1. wurtzite HgSe in No. 186, (10-10) surface plane, HgSe termination above HgSe: r2SCAN+rVV10 displacement of surface mercury atoms away from the middle of the slab -0.67 Å, displacement of surface selenium atoms away from the middle of the slab 0.25 Å
2. Ba2CaCu2HgO6 (Hg1212), (101) surface plane, CuO termination above Ba: r²SCAN displacement of surface oxygen atoms away from the middle of the slab 0.12 Å, displacement of surface copper atoms away from the middle of the slab -0.03 Å
3. In2Te in No. 63, (001) surface plane, In2Te termination above In2Te: r2SCAN+rVV10 displacement of surface tellurium atoms away from the middle of the slab 0.36 Å
4. α-SrCN2, (100) surface plane, N termination above Sr: r²SCAN displacement of surface nitrogen atoms away from the middle of the slab -0.15 Å